Simulation summary

optB88-vdW run on B2 NiZn finished: unit-cell volume = 24.25 Å³, number of atoms in the cell = 2, volume per atom = 12.13 Å³
HSE06 run on Sr3Ga2P4 (space group C2/c) finished: unit-cell volume (36 atoms) = 897.8 Å³, volume per atom = 24.94 Å³
TPSS run on bismuth arsenate (space group I-4, tetragonal) finished: unit-cell volume = 302.3 Å³, number of formula units Z = 2
r²SCAN+rVV10 run on Be2GaAsTe2 (space group P3m1, trigonal) finished: unit-cell volume (Z = 1) = 134.8 Å³, volume per atom = 22.46 Å³
PBEsol run on ScZr4Ru5 (space group P4/mmm, tetragonal) finished: unit-cell volume = 167.1 Å³, number of formula units Z = 1, volume per atom = 16.71 Å³
r²SCAN+D4 run on Sb2AsSe (space group Cm) finished: unit-cell volume (8 atoms) = 209.2 Å³
BEEF-vdW run on Lu2Zr2Ag (space group I4/mmm) finished: unit-cell volume (10 atoms) = 242.1 Å³, volume per atom = 24.21 Å³
PBEsol run on HfZr2VN4 (space group Pmm2) finished: unit-cell volume (Z = 1) = 87.96 Å³